DFT results

| Crystal | Space group | Functional | Atomic volume [Å^3/atom] |
|---|---|---|---|
| TiAl₂BaO₆ | #155 | MACE-MPA-0 (machine-learned potential) | 11.2 |